C1 Li1 Mn1 (space group P4/nmm, no. 129), double counting: fixed, bands: pbesol, kelvin: 600 by PBEsol+DMFT at 600 K with a fixed double counting, paramagnetic → paramagnet's gap by DMFT 0.0 eV, mass enhancement by DMFT 1.92, electronic heat capacity coefficient γ by DMFT, per formula unit 12.5 mJ/(mol K²), paramagnet's largest lasting local moment along one axis by DMFT 0.63 μB, largest instantaneous local moment along one axis by DMFT 1.95 μB
Y2GeO5 (yttrium oxyorthogermanate) (space group P2_1/c, no. 14), conduction-band electrons by r2SCAN+SOC → Seebeck coefficient at 300 K (doping 1e+18 per cm³) -404 μV/K, Seebeck coefficient at 300 K (doping 1e+19 per cm³) -213 μV/K, Seebeck coefficient at 300 K (doping 1e+20 per cm³) -69 μV/K